First-principles data

| Formula | Symmetry | System | Theory | Remark | Specific surface energy [J m-2] |
|---|---|---|---|---|---|
| diplatinum silicide (210) | No. 62 | - | DFT (r2SCAN) | - | 1.30 |
| ordered RhSi$_{0.5}$Ge$_{0.5}$ (010) | No. 26 | 19.3-Å-thick slab | DFT-PBE | doubtful: it includes the strain energy of another functional's geometry | 2.11 |